First-principles data

r²SCAN+U+rVV10 gives Co2Sb2O5 (space group C2/c) a net moment of 0.00 μB/formula unit.
optB86b-vdW predicts that TaTiNb2O8 (space group Pmmm) (remark: another spin order may be lower) has a total magnetic moment per formula unit of 0.68 μB.
r²SCANh gives Cu15IrB16Se16S16 (space group P1) a total magnetic moment of 0.00 μB/formula unit.
vdW-DF-cx predicts that Sb4Te5 (space group P-3m1) has a total spin moment of 0.00 μB/formula unit.
DFT (PBEsol) gives FePt2Ni (space group Cmmm) a magnetic moment per formula unit of 0.00 μB.
r²SCAN+rVV10 gives NaI3Br3 (space group P-1) a total spin moment of 0.00 μB/formula unit.
r2SCAN meta-GGA gives titanyl sulfate (space group C2/c) a total spin moment of 0.00 μB/formula unit.
r2SCAN meta-GGA gives CaAl2TaS6 (space group P21) a total spin moment of 0.00 μB per formula unit.
r2SCAN meta-GGA gives Ho2Ta3Ge4 (space group P21/c) (remark: 4f moments left out) a magnetic moment of 0.00 μB per formula unit.
r²SCAN+rVV10 predicts that Cu3VS3 (space group Cmm2) has a net magnetic moment of 0.08 μB per formula unit.
r2SCAN meta-GGA gives HgP (space group Pa-3) a net magnetic moment of 0.00 μB/formula unit.
r2SCAN meta-GGA gives NdMg2Rh (space group Cmcm) (remark: 4f moments left out) a total magnetization of 0.00 μB per formula unit.
r2SCAN meta-GGA gives Pd4Se (space group P-421c) a total magnetic moment of 0.00 μB per formula unit.
r2SCAN meta-GGA gives PaOs3B (space group Pm-3m) a total magnetic moment per formula unit of 0.00 μB.
r²SCAN+D4 predicts that NbSeBr (space group C2/m) has a magnetic moment of 0.00 μB/formula unit.
r²SCAN+rVV10 gives BaCuAu (space group P63/mmc) a total spin moment per formula unit of 0.00 μB.
r²SCAN+rVV10 gives Bi7CoSb24S48 (space group P1) a magnetic moment per formula unit of 0.00 μB.
r2SCAN meta-GGA predicts that ZnInAsS (space group R3m) has a magnetic moment of 0.00 μB/formula unit.
r2SCAN meta-GGA gives V3Si2O8 (space group P21/c) (remark: the magnetic order is undecided) a magnetic moment of 7.00 μB per formula unit.
WC gives Mn2SiTeO7 (space group Cm) (remark: another spin order may be lower) a magnetic moment of 8.00 μB per formula unit.
r2SCAN meta-GGA predicts that Sr2MnO2Cl2 (space group I4/mmm) (remark: other calculations of this phase find no net moment) has a net magnetic moment per f.u. of 5.00 Bohr magnetons.
DFT-LDA gives TiMnFePt (space group F-43m) (remark: another spin order may be lower) a total spin moment of 4.87 μB/formula unit.
SOGGA predicts that NbVRh2Pt2Zn2 (space group C222) has a total spin moment per formula unit of 0.45 μB.
r2SCAN meta-GGA predicts that K3Ti2NH3OF15 (space group P1) has a magnetic moment of 0.00 μB/formula unit.
TASK predicts that C8H32B6CrO2 (space group P21/c) (remark: not the ground state; doubtful: the run may have ended in a false, metastable or unconverged electronic or spin state) has a total magnetization of 2.00 μB per formula unit.
r2SCAN meta-GGA gives VMnP2 (space group Pmc21) (remark: the magnetic order is undecided) a total magnetic moment of 0.00 μB per formula unit.
r²SCAN+U gives AgMgCrF6 (space group P-31c) a net moment per formula unit of 3.00 μB.
r²SCANh gives CuZn14InS16 (space group I-42m) a magnetic moment of 0.00 μB/formula unit.
r2SCAN meta-GGA predicts that lanthanum cobalt manganite (space group C2/m) has a net magnetic moment of 6.0 μB/formula unit.
r2SCAN meta-GGA predicts that NiGeAs (space group Pmn21) has a total magnetization of 0.00 μB per formula unit.
r2SCAN meta-GGA predicts that ScMoO3 (space group R-3) has a magnetic moment of 0.00 μB per formula unit.
r2SCAN meta-GGA gives Na2LuAuCl6 (space group P21/c) a magnetic moment of 0.00 μB per formula unit.